Q: What does r2SCAN+rVV10 give for Hf₃Te₂ in I4/mmm?
A: The specific heat (300 K) is 0.156 kJ/(kg K) and the electronic heat capacity is 1.5 J/(mol K).

Task: estimate the r²SCAN result for Ta₂N in P-31m.
Answer: specific heat (300 K) 0.166 kJ/(kg K) and electronic heat capacity 0.6 J/(mol K)

Q: What does r²SCAN give for NiAs-type CrTe in P6₃/mmc?
A: The specific heat (300 K) is 0.280 kJ/(kg K) and the electronic heat capacity is 0.6 J/(mol K).

Task: estimate the r²SCAN result for C12A7 electride (Ca₆Al₇O₁₆).
Answer: specific heat (300 K) 0.772 kJ/(kg K) and electronic heat capacity 3 J/(mol K)

Q: What does r²SCAN give for CaIr₂Ge₂ in I4/mmm?
A: The specific heat (300 K) is 0.210 kJ/(kg K) and the electronic heat capacity is 1.0 J/(mol K).

Task: estimate the r²SCAN result for YNiSi₃ in Cmmm.
Answer: specific heat (300 K) 0.480 kJ/(kg K) and electronic heat capacity 1.0 J/(mol K)

Task: estimate the r²SCAN result for BaRh₂B₂ in I4/mmm.
Answer: specific heat (300 K) 0.288 kJ/(kg K) and electronic heat capacity 1.0 J/(mol K)

Task: estimate the r²SCAN result for La₃Ni₂B₂N₃ in I4/mmm.
Answer: specific heat (300 K) 0.357 kJ/(kg K) and electronic heat capacity 3 J/(mol K)

Task: estimate the r²SCAN result for delta′-Ti₂N.
Answer: specific heat (300 K) 0.535 kJ/(kg K) and electronic heat capacity 0.9 J/(mol K)

Task: estimate the r2SCAN+rVV10 result for ZrSiTe in P4/nmm.
Answer: specific heat (300 K) 0.285 kJ/(kg K) and electronic heat capacity 0.3 J/(mol K)

Task: estimate the r²SCAN result for V₃GeC in Cmcm.
Answer: specific heat (300 K) 0.442 kJ/(kg K) and electronic heat capacity 2.0 J/(mol K)

Q: What does r²SCAN give for Fe₂VSi in Fm-3m?
A: The specific heat (300 K) is 0.468 kJ/(kg K) and the electronic heat capacity is 1.2 J/(mol K).